Computed values

Q: What does r2SCAN+rVV10 with HSE06 band edges give for antisite Hg on the Li sublattice (Hg_Li) in CsLiHgTe2 (space group I-4m2) (remark: further charges may be stable)?
A: The unpaired electron number in the q = +1 state is 0.00 and the unpaired electron number in the q = 0 state is 1.

Q: What does r2SCAN give for Ti2PdPt2 (space group P4/mbm)?
A: The Ti-site Vzz is 3.37 ×10²¹ V/m², the electric field gradient asymmetry η at the titanium nucleus is 0.82, the abs(CQ) for Ti is 20.1 MHz, the highest pure quadrupole resonance frequency of titanium is 4.00 MHz and the electric field gradient asymmetry η at the palladium nucleus is 0.00.

Q: What does r2SCAN+U give for Ca2NiRhO6 (space group P21/c)?
A: The Ca-site Vzz is -2.23 ×10²¹ V/m², the electric field gradient asymmetry η at the calcium nucleus is 0.32, the abs(CQ) for Ca is 2.20 MHz, the highest pure quadrupole resonance frequency of calcium is 0.466 MHz, the Ni-site Vzz is -1.23 ×10²¹ V/m² and the electric field gradient asymmetry η at the nickel nucleus is 0.26.

Q: What does r2SCAN give for ZrSnTe (space group P4/nmm)?
A: The average QTAIM atomic volume of Zr is 15.9 Å^3, the average QTAIM atomic volume of Sn is 25.4 Å^3 and the average QTAIM atomic volume of Te is 32.4 Å^3.